Calculated properties

Zn₄SnO₅ (space group P2₁, no. 4) by r2SCAN+rVV10 → net magnetization 0.00 μ_B/atom
(100) Cu₆Al₁₉Se₃₂ surface (space group Cm, no. 8) by r2SCAN → r2SCAN-calculated fluorine adsorption energy ΔE_F -2.72 eV